Computed values

- Ba(OH)2·3H2O [Pnma]: r2SCAN+rVV10 RMS atomic displacement (Ba, a axis, 298 K) 0.106 Å, Ba rms displacement from equilibrium along b, ⟨u_b²⟩^(1/2), at 298 K 0.116 Å, Ba c-axis RMS displacement at 298 K 0.106 Å, RMS atomic displacement (O, a axis, 298 K) 0.136 Å, O rms displacement from equilibrium along b, ⟨u_b²⟩^(1/2), at 298 K 0.133 Å, O c-axis RMS displacement at 298 K 0.138 Å
- Sc3In3HfSe8 [R-3m]: r2SCAN+rVV10 Se c-axis RMS displacement at 298 K 0.104 Å, root mean square atomic displacement (Se, ⊥ c, 298 K) 0.093 Å
- Y3O3Se [R-3]: DFT (r2SCAN) Y c-axis RMS displacement at 298 K 0.070 Å, root mean square atomic displacement (Y, ⊥ c, 298 K) 0.068 Å, O c-axis RMS displacement at 298 K 0.077 Å, root mean square atomic displacement (O, ⊥ c, 298 K) 0.079 Å, Se c-axis RMS displacement at 298 K 0.067 Å, root mean square atomic displacement (Se, ⊥ c, 298 K) 0.078 Å
- LaMg2Ni9 [R-3m]: DFT (r2SCAN) La c-axis RMS displacement at 298 K 0.083 Å, root mean square atomic displacement (La, ⊥ c, 298 K) 0.078 Å, Mg c-axis RMS displacement at 298 K 0.087 Å, root mean square atomic displacement (Mg, ⊥ c, 298 K) 0.090 Å, Ni c-axis RMS displacement at 298 K 0.073 Å, root mean square atomic displacement (Ni, ⊥ c, 298 K) 0.081 Å